First-principles data

According to DFT-r2SCAN, a C16 NiZr₂(312) slab (I4/mcm) (nonmagnetic calculation) has a surface energy γ of 1.91 J/m^2. According to DFT-r2SCAN, a Ga₃Ta₅(213) slab (I4/mcm) has a surface energy γ of 2.40 J/m^2. At the DFT-r2SCAN level, an Ir₃Li(101) slab (Imm2) shows a surface energy γ of 2.40 J/m^2. At the DFT-r2SCAN level, an InRh₄As₃(111̄) slab (Pm) shows a surface energy γ of 1.33 J/m^2. At the DFT-r2SCAN level, a MgKSb(001) slab (P4/nmm) shows a surface energy γ of 0.15 J/m^2. According to r2SCAN+SOC, a La₆GeSe₅(010) slab (C2/m) (film thickness 6.4 Å) (remark: doubtful: it includes the strain energy of another functional's geometry) has a surface energy γ of 0.86 J/m^2. According to DFT-PBEsol, a ZnAuLaCa(110) slab (F4̄3m) (film thickness 10.3 Å) has a surface energy γ of 0.83 J/m^2. At the DFT-r2SCAN level, the (010) surface of Cd2P3I (C2/c) (4.6 Å film) shows a surface energy γ of 0.72 J/m^2. According to DFT-r2SCAN, a Fr₃TeO₃At(112̄0) slab (P3) has a surface energy γ of 0.14 J/m^2. According to DFT-HSE06, a SrCF(010) slab (C2/m) (film thickness 8.1 Å) has a surface energy γ of 0.63 J/m^2. At the DFT-r2SCAN level, a Cd₇Cu₁₆GeSi₈Se₂₄S₈(110) slab (Cm) (remark: may be polar) shows a surface energy γ of 0.51 J/m^2. According to DFT-r2SCAN, a Zr₅Ge₄(110) slab (P4₁2₁2) (top layer half a plane of Zr, then 2 Ge) has a surface energy γ of 1.73 J/m^2. At the DFT (LDA) level, a BiAgBa(100) slab (P4/nmm) (film thickness 5.0 Å) (remark: doubtful: it includes the strain energy of another functional's geometry) shows a surface energy γ of 0.73 J/m^2. According to DFT-r2SCAN, an Au₄Ti(301) slab (I4/m) has a surface energy γ of 1.32 J/m^2. At the EAM (force field) level, the (001) surface plane of aluminum (Al) (P4₁32) (film thickness 5.2 Å) shows a surface energy γ of 0.94 J/m^2. As measured, Al (Fm-3m) has a mean surface energy of 1.14 J/m² (in ultra high vacuum or helium). According to DFT-r2SCAN, a C40 tantalum digermanide(101̄0) slab (P6₄22) (top layer half a plane of Ta, then 2 Ge) has a surface energy γ of 1.63 J/m^2. According to DFT-PBEsol, a ZnCuScMg(110) slab (F4̄3m) (film thickness 6.8 Å) has a surface energy γ of 1.38 J/m^2. According to rev-vdW-DF2, a MoSc₅N₆(010) slab (C2/m) (film thickness 4.7 Å) (remark: doubtful: it includes the strain energy of another functional's geometry) has a surface energy γ of 3.00 J/m^2. At the DFT-r2SCAN level, a C15 Rh₂Y(110) slab shows a surface energy γ of 1.94 J/m^2. According to DFT-r2SCAN, a TaHf₂C₂(111̄) slab (C2/c) has a surface energy γ of 2.52 J/m^2. At the rev-vdW-DF2 level, a GaMgSrGe₂(100) slab (I4̄m2) (film thickness 8.6 Å) (remark: doubtful: it includes the strain energy of another functional's geometry) shows a surface energy γ of 0.81 J/m^2. At the r2SCAN+rVV10 level, a Zn₂SrSb₂(100) slab (Pnma) shows a surface energy γ of 0.61 J/m^2. According to DFT-r2SCAN, the (211) surface of Fe7Co (Im-3m) has a surface energy γ of 2.66 J/m^2. According to DFT-PBEsol, a Re₂Mo₂H₃(021) slab (Pbam) has a surface energy γ of 2.81 J/m^2.